Calculated properties

With r²SCAN+rVV10, we obtain for BaGa2Te4 (space group I422) a formation energy from the elements of -0.9 eV per atom.
With r2SCAN, we obtain for SrCu<sub>2</sub>In (space group R-3m, rhombohedral) a formation energy from the elements of -0.2 eV per atom.
Calculations on zirconium carbosulfide MAX phase with r2SCAN yield a formation energy from the elements of -1.6 eV per atom.
Calculations on CaGaSi (space group Imma, orthorhombic) with r2SCAN yield a formation energy from the elements of -0.4 eV per atom.